DFT results

compound, space group, functional, states at the Fermi level [per eV per atom]
SrCaFeSnO6, "F-43m, #216", r2SCAN+U, 0.14